Simulation summary

tetragonal Pd5SnP (P4/mmm, no. 123)
functional: PBEsol+SOC
phonon energy ħω below which 50% of the resistivity ρ(77 K) arises: 10 meV

MnV4O12 (C2)
functional: r2SCAN+U shifted to the HSE06 gap
static refractive index n(0): 2.20
optical dielectric constant: 4.86
refractive index at 589 nm: 2.32
Δn(λ → ∞): 0.097
birefringence at 589 nm: 0.103
V-number: 13